First-principles data

[DFT (r2SCAN)] Sc₂S₃ [R3̄, No. 148]: scandium 3d occupation number per atom = 1.6, sulfur 3p occupation number per atom = 4.8, S 3p-band center vs. VBM (occupied states) = -2.14 eV
[r²SCAN+rVV10] Fr2Rh3S4 [Fmmm]: rhodium 4d occupation number per atom = 8.0, Rh 4d-band center vs. VBM (occupied states) = -2.45 eV, sulfur 3p occupation number per atom = 4.6, S 3p-band center vs. VBM (occupied states) = -3.71 eV
[DFT (r2SCAN)] Ti₅Ir₆In [Cmmm, No. 65]: indium 5p occupation number per atom = 2.5, occupied In 5p band centre relative to EF = -4.28 eV
[r²SCAN+rVV10] BaCl₂ [P6̄2m, No. 189]: barium 5p occupation number per atom = 6.0, Ba 5p-band center vs. VBM (occupied states) = -10.39 eV, chlorine 3p occupation number per atom = 5.8, Cl 3p-band center vs. VBM (occupied states) = -1.05 eV
[DFT (r2SCAN)] TiTa₄Nb₄ [I4/mmm, No. 139]: titanium 3d occupation number per atom = 2.8, occupied Ti 3d band centre relative to EF = -1.21 eV, tantalum 5d occupation number per atom = 4.0, occupied Ta 5d band centre relative to EF = -1.68 eV, niobium 4d occupation number per atom = 4.3, occupied Nb 4d band centre relative to EF = -1.67 eV
[DFT (r2SCAN)] Zr4PdGa [I422]: gallium 4p occupation number per atom = 2.6, occupied Ga 4p band centre relative to EF = -2.32 eV
[DFT (r2SCAN)] CuAuZn₆ [P1̄, No. 2]: copper 3d occupation number per atom = 9.8, occupied Cu 3d band centre relative to EF = -3.12 eV, gold 5d occupation number per atom = 9.8, occupied Au 5d band centre relative to EF = -5.30 eV, zinc 3d occupation number per atom = 10, occupied Zn 3d band centre relative to EF = -7.83 eV
[DFT (r2SCAN)] K4Na2Pd(HIO6)2·8H2O [P-1]: iodine 5p occupation number per atom = 1.5, I 5p-band center vs. VBM (occupied states) = -6.82 eV, oxygen 2p occupation number per atom = 5.0, O 2p-band center vs. VBM (occupied states) = -3.76 eV
[DFT (r2SCAN)] NbRuSn [P6̄2m, No. 189]: niobium 4d occupation number per atom = 4.2, occupied Nb 4d band centre relative to EF = -2.58 eV, ruthenium 4d occupation number per atom = 7.4, occupied Ru 4d band centre relative to EF = -2.62 eV, tin 5s occupation number per atom = 1.2, occupied Sn 5s band centre relative to EF = -8.77 eV
[DFT (r2SCAN)] Ca₂Au₄Zn₃Al [P4̄m2, No. 115]: gold 5d occupation number per atom = 9.8, occupied Au 5d band centre relative to EF = -5.05 eV, zinc 3d occupation number per atom = 10, occupied Zn 3d band centre relative to EF = -7.59 eV, aluminum 3p occupation number per atom = 2.9, occupied Al 3p band centre relative to EF = -3.11 eV
[DFT (r2SCAN)] YbCrMnP₂ [I4̄m2, No. 119]: ytterbium 5d occupation number per atom = 1.9, ytterbium 4f occupation number per atom = 13.7, occupied Yb 4f band centre relative to EF = -0.50 eV, chromium 3d occupation number per atom = 5.1, occupied Cr 3d band centre relative to EF = -2.45 eV, manganese 3d occupation number per atom = 5.7
[r²SCAN+rVV10] PbC₁₀N₂H₈Br₂ [C2/m, No. 12]: lead 6p occupation number per atom = 1.1, Pb 6p-band center vs. VBM (occupied states) = -2.43 eV, carbon 2p occupation number per atom = 2.8, C 2p-band center vs. VBM (occupied states) = -5.25 eV, bromine 4p occupation number per atom = 5.5, Br 4p-band center vs. VBM (occupied states) = -1.57 eV
[DFT (r2SCAN)] Mn₂Rh₅GeB₂ [P4/mbm, No. 127]: manganese 3d occupation number per atom = 5.4, occupied Mn 3d band centre relative to EF = -3.24 eV, rhodium 4d occupation number per atom = 8.3, occupied Rh 4d band centre relative to EF = -3.34 eV, germanium 4s occupation number per atom = 1.3, occupied Ge 4s band centre relative to EF = -10.21 eV
[r²SCAN+rVV10] Ba₂SrBi₂ [Cmc2₁, No. 36]: barium 5p occupation number per atom = 6.0, Ba 5p-band center vs. VBM (occupied states) = -13.68 eV, bismuth 6s occupation number per atom = 1.8, Bi 6s-band center vs. VBM (occupied states) = -9.43 eV, bismuth 6p occupation number per atom = 4.9, Bi 6p-band center vs. VBM (occupied states) = -0.87 eV
[DFT (r2SCAN)] BiTa(P2O7)2 [P21/c]: bismuth 6s occupation number per atom = 1.9, Bi 6s-band center vs. VBM (occupied states) = -7.10 eV, bismuth 6p occupation number per atom = 1.1, Bi 6p-band center vs. VBM (occupied states) = -5.06 eV, tantalum 5d occupation number per atom = 2.3, Ta 5d-band center vs. VBM (occupied states) = -5.37 eV
[r²SCAN+rVV10] C₁₄H₁₀Br₂CuN₄ [P2₁/c, No. 14]: hydrogen 1s occupation number per atom = 0.6, H 1s-band center vs. VBM (occupied states) = -6.49 eV, bromine 4p occupation number per atom = 5.6, Br 4p-band center vs. VBM (occupied states) = -1.54 eV
[r²SCAN+rVV10] RbTl₂YI₆ [R3, No. 146]: iodine 5p occupation number per atom = 5.4, I 5p-band center vs. VBM (occupied states) = -1.41 eV
[DFT (r2SCAN)] TiAsS [Immm]: sulfur 3p occupation number per atom = 4.6, occupied S 3p band centre relative to EF = -3.53 eV
[DFT (r2SCAN)] Ca₂Pd₃Sn [R3̄m, No. 166]: palladium 4d occupation number per atom = 9.5, occupied Pd 4d band centre relative to EF = -3.14 eV, tin 5s occupation number per atom = 1.4, occupied Sn 5s band centre relative to EF = -8.19 eV, tin 5p occupation number per atom = 3.3, occupied Sn 5p band centre relative to EF = -3.11 eV
[DFT (r2SCAN)] Y₂TiCo₂ [Immm, No. 71]: yttrium 4d occupation number per atom = 2.2, occupied Y 4d band centre relative to EF = -1.85 eV, titanium 3d occupation number per atom = 2.9, occupied Ti 3d band centre relative to EF = -1.58 eV, cobalt 3d occupation number per atom = 7.9, occupied Co 3d band centre relative to EF = -1.99 eV
[r²SCAN+rVV10] Ba₂Pd₄InBi₃ [P4̄m2, No. 115]: barium 5p occupation number per atom = 6.0, occupied Ba 5p band centre relative to EF = -13.59 eV, palladium 4d occupation number per atom = 9.4, occupied Pd 4d band centre relative to EF = -2.94 eV, indium 5s occupation number per atom = 1.4, occupied In 5s band centre relative to EF = -5.44 eV
[DFT (r2SCAN)] FeCrN₂ [I4̄2d, No. 122]: iron 3d occupation number per atom = 6.1, occupied Fe 3d band centre relative to EF = -4.00 eV, chromium 3d occupation number per atom = 4.4, occupied Cr 3d band centre relative to EF = -3.30 eV, nitrogen 2p occupation number per atom = 4.3, occupied N 2p band centre relative to EF = -4.90 eV
[DFT (r2SCAN)] YbMgNi₄ [F4̄3m, No. 216]: ytterbium 5d occupation number per atom = 2.8, occupied Yb 5d band centre relative to EF = -2.87 eV, ytterbium 4f occupation number per atom = 13.6, nickel 3d occupation number per atom = 8.9, occupied Ni 3d band centre relative to EF = -1.84 eV
[DFT (r2SCAN)] Sr3Ni [Pnma]: nickel 3d occupation number per atom = 9.2, occupied Ni 3d band centre relative to EF = -1.15 eV